## beta-Mg2P2O7, substitutional N on the O site, site 2c at 0 0 0.5
r2SCAN with HSE06 band edges results
remark: further charges may be stable
zero phonon line (electron capture at charge 0): 4.97 eV
relaxation energy (electron capture at charge 0): 1.49 eV
mean phonon energy (electron capture at charge 0): 96 meV
lower bound on the Huang Rhys factor (electron capture at charge 0): 15.6
classical barrier to nonradiative capture (electron capture at charge 0): 2.02 eV
emission peak if radiative (electron capture at charge 0): 3.48 eV

## orthorhombic BaSi2O2N2 (Pbcn), substitutional C on the N site
r2SCAN with HSE06 band edges results
zero phonon line (hole capture at charge -1): 2.27 eV
relaxation energy (hole capture at charge -1): 1.12 eV
mean phonon energy (hole capture at charge -1): 77 meV
lower bound on the Huang Rhys factor (hole capture at charge -1): 14.6
classical barrier to nonradiative capture (hole capture at charge -1): 0.30 eV
emission peak if radiative (hole capture at charge -1): 1.15 eV

## monoclinic Er3NdS6 (P21/m), substitutional N on the S site, site 2e at 0.39 0.25 0.56
r2SCAN with HSE06 band edges results
remark: further charges may be stable
zero phonon line (electron capture at charge 0): 1.59 eV
relaxation energy (electron capture at charge 0): 0.68 eV
mean phonon energy (electron capture at charge 0): 26 meV
lower bound on the Huang Rhys factor (electron capture at charge 0): 25.6
classical barrier to nonradiative capture (electron capture at charge 0): 0.31 eV
emission peak if radiative (electron capture at charge 0): 0.92 eV

## monoclinic KNd(SO4)2·H2O (P21/c), substitutional N on the O site, site 4e at 0.3 0.54 0.53
r2SCAN with HSE06 band edges results
zero phonon line (electron capture at charge 0): 4.01 eV
relaxation energy (electron capture at charge 0): 1.59 eV
mean phonon energy (electron capture at charge 0): 67 meV
lower bound on the Huang Rhys factor (electron capture at charge 0): 23.8
classical barrier to nonradiative capture (electron capture at charge 0): 0.92 eV
emission peak if radiative (electron capture at charge 0): 2.42 eV

## K3NbSe4 (Pnma), Br on Se's site, site 8d at 0.17 0.57 0.95
r2SCAN+rVV10 with HSE06 band edges results
remark: further charges may be stable
zero phonon line (hole capture at charge 0): 1.75 eV
relaxation energy (hole capture at charge 0): 0.43 eV
mean phonon energy (hole capture at charge 0): 24 meV
lower bound on the Huang Rhys factor (hole capture at charge 0): 17.7
classical barrier to nonradiative capture (hole capture at charge 0): 1.03 eV
emission peak if radiative (hole capture at charge 0): 1.33 eV

## monoclinic TiSi2O6 (C2/c), antisite Si on the Ti sublattice
r2SCAN with HSE06 band edges results
zero phonon line (electron capture at charge +1): 4.04 eV
relaxation energy (electron capture at charge +1): 1.49 eV
mean phonon energy (electron capture at charge +1): 83 meV
lower bound on the Huang Rhys factor (electron capture at charge +1): 17.9
classical barrier to nonradiative capture (electron capture at charge +1): 1.10 eV
emission peak if radiative (electron capture at charge +1): 2.55 eV

## MoTe2 (P-6m2), Te vacancy, site 2h at 1/3 2/3 0.06
r2SCAN+rVV10 with HSE06 band edges results
zero phonon line (hole capture at charge -1): 0.85 eV
relaxation energy (hole capture at charge -1): 0.08 eV
emission peak if radiative (hole capture at charge -1): 0.76 eV
emission width at 300 K (hole capture at charge -1): 0.15 eV

## monoclinic Rb2GeS3 (C2/m), substitutional Al on the Ge site
r2SCAN+rVV10 with HSE06 band edges results
zero phonon line (electron capture at charge 0): 2.41 eV
relaxation energy (electron capture at charge 0): 0.77 eV
mean phonon energy (electron capture at charge 0): 29 meV
lower bound on the Huang Rhys factor (electron capture at charge 0): 26.9
classical barrier to nonradiative capture (electron capture at charge 0): 0.87 eV
emission peak if radiative (electron capture at charge 0): 1.64 eV

## orthorhombic As2SO6 (P21212), Cu interstitial defect
r2SCAN+rVV10 with HSE06 band edges results
zero phonon line (hole capture at charge 0): 3.21 eV
relaxation energy (hole capture at charge 0): 1.42 eV
mean phonon energy (hole capture at charge 0): 53 meV
classical barrier to nonradiative capture (hole capture at charge 0): 0.56 eV
emission peak if radiative (hole capture at charge 0): 1.78 eV
emission width at 300 K (hole capture at charge 0): 0.74 eV

## orthorhombic Si2CN4 (Aea2), N self-interstitial
DD-RSH-CAM results
zero phonon line (electron capture at charge 0): 4.11 eV
relaxation energy (electron capture at charge 0): 1.34 eV
mean phonon energy (electron capture at charge 0): 133 meV
classical barrier to nonradiative capture (electron capture at charge 0): 1.43 eV
emission peak if radiative (electron capture at charge 0): 2.77 eV
emission width at 300 K (electron capture at charge 0): 1.00 eV

## trigonal Ca2SrSe3 (P-3m1), Sr monovacancy
r2SCAN+rVV10 with HSE06 band edges results
zero phonon line (electron capture at charge -1): 2.15 eV
relaxation energy (electron capture at charge -1): 0.46 eV
mean phonon energy (electron capture at charge -1): 23 meV
lower bound on the Huang Rhys factor (electron capture at charge -1): 20.0
classical barrier to nonradiative capture (electron capture at charge -1): 1.53 eV
emission peak if radiative (electron capture at charge -1): 1.68 eV

## trigonal ZnMgSrF6 (P-31c), F monovacancy
r2SCAN with HSE06 band edges results
remark: further charges may be stable
zero phonon line (hole capture at charge -1): 5.81 eV
relaxation energy (hole capture at charge -1): 2.40 eV
mean phonon energy (hole capture at charge -1): 33 meV
lower bound on the Huang Rhys factor (hole capture at charge -1): 71.8
classical barrier to nonradiative capture (hole capture at charge -1): 1.22 eV
emission peak if radiative (hole capture at charge -1): 3.41 eV